1. Dy3Ga5O12 (space group Ia-3d): hybrid DFT (HSE06) unit cell volume (160 atoms) 1848 Å³, volume per atom 11.55 Å³
2. rhodium germanide Rh2Ge (space group No. 225): DFT (r2SCAN) unit cell volume (12 atoms) 185.4 Å³